Simulation summary

Calculations on ordered YAs₀.₂₅P₀.₇₅ [R-3m, no. 166] with r2SCANh yield a conventional cell volume (hexagonal axes) of 559.9 Å³ and a number of atoms in the cell of 24. With SevenNet-0 (machine-learned potential), we obtain for Ca₂Ni₂Ga₃ [C2/m, no. 12] a conventional cell volume (Z = 2) of 259.5 Å³. With r²SCAN, we obtain for Li2CdSiO4 [Pmn21] a unit cell volume (Z = 2) of 174.7 Å³. With r2SCAN+rVV10, we obtain for Zr₄IrRh₂Co [Pm, no. 6] a conventional cell volume of 140.1 Å³ and a number of atoms in the cell of 8.